DFT results

With DFT-r2SCAN, we obtain for AlCu2La2 in Immm a cell volume (Z = 2) of 224.8 Å³ and a volume per atom of 22.48 Å³.

With DFT-r2SCAN, we obtain for Cu2InGaTe4 in I-4 a cell volume of 461.1 Å³, a number of formula units Z of 2 and a volume per atom of 28.82 Å³.

Calculations on MnSe8Ti in P422 with DFT-PBEsol yield a cell volume of 205.2 Å³ and a number of atoms in the cell of 10.

With DFT-PBEsol, we obtain for In5N2As2Sb in R3m a cell volume (hexagonal axes) of 711.8 Å³, a number of formula units Z of 3 and a volume per atom of 23.73 Å³.